Calculated properties

With MVS, we obtain for Mg5HgSTe5 [Pmm2] (on the lattice of Cd5HgSTe5) a conduction-band effective mass of 0.26 m₀.
With HSE06+D3, we obtain for tetragonal AgSi2BP4 [I-42m, no. 121] a calculated E_g of 1.48 eV.
Calculations on rhombohedral Rb6OBr4 [R-3c, no. 167] (300 K) with r2SCAN+rVV10 yield a phonon thermal conductivity of 0.40 W/mK, a lattice thermal conductivity without isotope scattering of 0.40 W/mK, a lattice thermal conductivity κ_L for 100 nm grains of 0.37 W/mK, a phononic thermal diffusivity of 0.35 mm²/s, a C_V per unit volume of 1.13 MJ/(m³ K) and a heat-capacity-weighted anharmonic linewidth (% of frequency) of 5.4.
With DFT-r2SCAN, we obtain for orthorhombic La2Co5Zn5 [Pmmm, no. 47] a calculated E_g of 0.00 eV.
Calculations on SrAg2PbCl6 [R-3] with SCAN+rVV10 yield a calculated minimum vertical band gap of 3.761 eV.
Calculations on a P-on-Si substitution (P_Si) in monoclinic CaTiSiO5 [C2/c, no. 15] with r2SCAN with HSE06 band edges (remark: further charges may be stable) yield an emission FWHM at 300 K for hole capture in charge state 0 of 0.72 eV.
With HSE06, as a correction to r2SCAN+rVV10, we obtain for tetragonal Ag2ZnSiTe4 (102) [I-42m, no. 121] (remark: about 0.6 eV less on a face of like energy) a surface ionisation energy calculated with HSE06 of 5.22 eV and an electron affinity χ of the lowest-energy surface calculated with HSE06 of 4.12 eV.
With DFT-r2SCAN, we obtain for hexagonal ordered Ba0.5Ca0.5GaSi [P63/mmc, no. 194] a reflectance at 450 nm of 38 %, a reflectance at 550 nm of 46 %, a reflectance at 633 nm of 42 % and a reflectance at 650 nm of 39 %.